honeycomb Na2IrO3 by r²SCAN (remark: the magnetic order is undecided) => magnetization M 0.2 μB/atom